First-principles data

Q: What does r2SCAN give for PbFCl-type gadolinium oxychloride (300 K)?
A: The cubic forces at classical thermal displacements percent of harmonic is 13, the four phonon percent of heat carrying phonons scattering is 9 and the tunnelling percent of conductivity is 3.

Q: What does r2SCAN give for AuPd$_7$(111) in Fm$\bar{3}$m, #225?
A: The surface energy is 1.47 J/m2.

Q: What does r²SCAN+rVV10 give for CuHg2AlS4 in I-42m?
A: The energy of formation is -0.57 eV/atom.

Task: estimate the r²SCAN+rVV10 result for Cu$_2$Bi$_2$SrO$_4$Te$_2$ in I4/mmm, #139.
Answer: states at the Fermi level per eV per atom of its element (Sr 4d) 0.039, states at the Fermi level per eV per atom of its element (Bi 6s) 0.062, states at the Fermi level per eV per atom of its element (Bi 6p) 0.031, states at the Fermi level per eV per atom of its element (Cu 3d) 0.23, states at the Fermi level per eV per atom of its element (O 2p) 0.42 and states at the Fermi level per eV per atom of its element (Te 5s) 0.006

Task: estimate the r2SCAN result for NiUC$_2$ in P4/nmm, #129.
Answer: energy of formation -0.20 eV/atom

Task: estimate the r²SCAN+rVV10 result for 237Np Mössbauer spectroscopy of Np$_3$LaK$_4$S$_8$ in R$\bar{3}$m, #166.
Answer: isomer shift against NpAl2 (Np) 22 mm/s

Q: What does PET-MAD-S 1.6 (machine-learned potential) give for V3ZnC2 in P63/mmc?
A: The shear modulus (Hill average) is 128.0 GPa, the Young's modulus (Hill average) is 304.7 GPa, the elastic constant C11 is 372.9 GPa, the elastic constant C12 is 77.74 GPa, the elastic constant C13 is 73.57 GPa and the elastic constant C33 is 289.1 GPa.

Task: estimate the r2SCAN result for Bi2ScAlO6 in R3.
Answer: transverse speed of sound in a polycrystal 2.727 km/s and elastic Debye temperature 390.8 K